* ZnSe (P6$_{3}$/mmc): r²SCAN (remark: doubtful) density of states within about 0.2 eV of the Fermi energy 0.032 states/eV per atom
* ordered W$_{0.5}$Mo$_{0.5}$Se$_{2}$ (C2/m), sheet, 1L: PET-OMAD-S+D3(BJ) (machine-learned potential) cleaving energy 0.89 J m⁻²
* TiNbMo$_{2}$ (C2/m): PBE mean interatomic distance between niobium and its 14 nearest neighbouring atoms 2.956 Å
* Mg$_{2}$P (Fm$\bar{3}$m), wavelength: 532, thickness: 10: PBEsol, from the optical spectrum free-carrier plasma energy 6.39 eV
* YTh$_{2}$Sb$_{2}$Te (P3m1): r²SCAN mean atomic volume 31.4 Å³ per atom
* TaMo2 (P-3m1): r²SCAN room-temperature resistivity 4.8 micro-ohm cm
* LaCu2 (P6/mmm), at 7.5 GPa: optB88-vdW density of states within about 0.2 eV of the Fermi energy 0.599 states/eV per atom, Fermi velocity averaged over the Fermi surface 5.415 10⁵ m/s
* FeIrGe (F-43m), transition: Curie: PBE linear response Curie-Weiss temperature from linear response 882 K, magnon bandwidth from linear-response theory 206 meV, spin stiffness D from linear-response theory 489 meV Å²
* LiZnAl2 (P4/mmm): isotropic Eliashberg theory in PBEsol isotropic Eliashberg T$_{c}$ 0.3 K
* Ra$_{2}$Pd$_{2}$Cd (Immm): r²SCAN mean atomic volume 30.1 Å³ per atom
* TiHg (P4/mmm): r²SCAN maximum local moment m$_{max}$ 0.95 μB, saturation magnetization 0.00 T, Fermi-level spin polarization magnitude 0.0 %, energy gain of the FM state over the most stable alternative spin configuration -5 meV per magnetic atom
* CsGaCl$_{4}$ (I4$_{1}$/a), gap: HSE06, wavelength: 589, thickness: 500: r2SCAN+rVV10 with independent particles and HSE06's gap, at 589 nm refractive index n at 589 nm (below the direct band gap) 1.64, Δn at 589 nm (for hν < direct E$_{g}$) 0.004
* Pm$_{4}$Bi$_{2}$O$_{9}$ (Cm): r²SCAN (remark: 4f moments left out) magnetic moment 0.00 μ_B/atom
* Ru3Ge/Ru(0001) at −2% strain, 200 °C: PBE d-band centroid -1.62 eV, energy change of the most favourable swap with the second atomic layer 1.62 eV, E$_{ad}$ of CO -1.78 eV, θ_CO 0.50 ML